Simulation summary

Within SCAN+rVV10, tetragonal Zr₂FeIr in No. 123 (↑↑ spin arrangement) (remark: doubtful) is found to have a cell volume per atom of 16.9 Å3/atom.
Within rVV10, monoclinic Ir₂RhP₃I₅Cl in No. 8 is found to have a VRH shear modulus G of 17.81 GPa, a VRH-averaged elastic modulus E of 46.88 GPa, a maximum zone-centre phonon frequency ω_max of the modelled cell of 407.8 cm⁻¹, a mixing enthalpy with respect to P31m Rh₃P₃I₅Cl and P31m Ir₃P₃I₅Cl of -2.134 meV per atom and a Poisson's ratio ν_H in the Hill approximation of 0.316.
rhombohedral Pu₂Rh₃Ga in No. 166 was studied in r²SCAN, where its cell volume per atom equals 17.8 Å3/atom.
Barium incorporated on the rubidium sublattice (Ba_Rb) in orthorhombic Rb₂Hg₃S₄ in No. 72 was studied in HSE, where its trap level E_t − E_v (+/-) equals 2.38 eV and its trap depth E_c − E_t (+/-) equals 0.35 eV.
Within r2SCAN+rVV10 shifted to the HSE06 gap, Rb3ScAs2 in Ibam is found to have a calculated optical absorption onset relative to E_g of 0.76 eV, a lowest photon energy with direct absorption coefficient α_dir ≥ 10 μm⁻¹ of 2.38 eV, an absorption coefficient at 589 nm from direct transitions of 3.0 per μm and an ideal PCE at 0.5 μm absorber thickness (direct transitions only) of 12.6 %.
Within r2SCAN+rVV10, rhombohedral Sr₂FeIr in No. 160 is found to have an electronic DOS at the Fermi energy of 0.56 per eV per atom.
hexagonal gallium(III) iodate (Ga(IO₃)₃) in No. 173 was studied in r²SCAN, where its compression modulus equals 37 GPa.
cubic HoTl(111) deposited on cubic TaN(100), coincidence cell 2 was studied in r2SCAN+rVV10, where its work of separation (WoS) equals 1.93 J m⁻², its smallest cross-interface atomic separation equals 2.24 angstrom and its contact potential difference V_CPD equals -0.210 eV.
tetragonal Na₂HgTe₂ in No. 139 was studied in r2SCAN+D3(BJ), where its CBM effective mass equals 0.28 m_0.
monoclinic manganese(II) selenite (MnSeO₃) in No. 14 (T = 300 K) was studied in r2SCAN+U, where its lattice thermal conductivity along the a axis within a single 100 nm grain equals 0.82 W/(m·K), its κ_L ∥ b (within one 100 nm grain) equals 0.76 W/(m·K) and its lattice thermal conductivity κ_L of an individual 100 nm crystallite along the c axis equals 0.94 W/(m·K).
MnGa2TeSe3 in P1 was studied in r2SCAN+rVV10 shifted to the HSE06 gap, where its calculated optical absorption onset relative to E_g equals 0.07 eV, its lowest photon energy with direct absorption coefficient α_dir ≥ 10 μm⁻¹ equals 2.88 eV, its absorption coefficient at 589 nm from direct transitions equals 0.00 per μm and its ideal PCE at 0.5 μm absorber thickness (direct transitions only) equals 11.2 %.
Within r2SCAN+rVV10, tetragonal YSi₂(001) deposited on half-Heusler YPtSb(110) is found to have a smallest cross-interface atomic separation of 2.42 angstrom and a potential step due to the interface dipole of 0.86 eV.
triclinic BaCu₂V₂O₈ in No. 2 was studied in r²SCAN, where its formation energy relative to the convex hull equals 17 meV per atom, its energy of cohesion equals 5.42 eV per atom and its theoretical density equals 4.87 g cm⁻³.
Within r2SCAN+rVV10, Pd2Se3S in C2/m is found to have a formation energy of -0.30 eV per atom.
Within r²SCAN, tetragonal Sc₂CrPd₉ in No. 123 is found to have a largest sphere-integrated spin magnetisation of 3.46 μB.
Within r²SCAN, a neutral Fe vacancy in VFePt2 in P4/mmm (Fe-rich) is found to have an E_f of 1.59 eV.
Within LDA+SOC, rhombohedral La₂PAs(112̄0) in No. 166 (t_film = 8.5 Å) is found to have a CBM depth below vacuum of 3.46 eV.
trigonal AlGeTe₃ in No. 162 (T = 600 K) was studied in r2SCAN+rVV10, where its κ_L along a equals 2.5 W/(m·K), its b-direction phonon thermal conductivity k_ph equals 2.5 W/(m·K) and its lattice part of the thermal conductivity along c equals 0.53 W/(m·K).
monoclinic Y₂MnFeO₆ in No. 14 was studied in HSE, where its optical permittivity ε_opt equals 5.00, its real part of the refractive index equals 2.24, its birefringence equals 0.069, its normal-incidence reflectivity from ε_∞ equals 0.146 and its α_el equals 15.4 Å³ per formula unit.
tetragonal MgZnO₂ in No. 122 (under biaxial strain of +1.5% in the (001) plane, other dimensions fixed) was studied in GGA-PBEsol, where its static ε_r equals 7.8.
The 119Sn Mössbauer resonance in tetragonal Ti₂Ir₂Sn in No. 127 was studied in r²SCAN, where its Sn Mössbauer isomer shift with respect to CaSnO₃ or SnO₂ equals 1.64 mm/s, its Sn quadrupole splitting equals -0.41 mm/s, its electric field gradient (EFG) V_zz at tin nuclei equals 4.98 ×10²¹ V/m² and its EFG asymmetry (Sn) equals 0.00.
tetragonal Mn₄Fe₂Sb₃ in No. 115 was studied in r²SCAN, where its total DOS at the Fermi energy calculated with SOC equals 0.28 per eV per atom.
Within HISS, cubic TiPdNiSn in No. 216 is found to have a D(E) averaged from about 0.4 eV below to about 0.4 eV above E_F of 0.382 states/eV per atom.
AgMnCrCl6 in P-31c was studied in r2SCAN+U, where its CBM effective mass equals 3.70 m_0.